r²SCAN+D3(BJ) gives the Y5Sc4In4 (1 0 1) surface (I4/m) (4.4 Å film) a work function φ of 2.60 eV.

PBEsol gives the (0001) surface of NbCo3 (R-3m) (14.4 Å film) a surface energy γ of 2.90 J/m².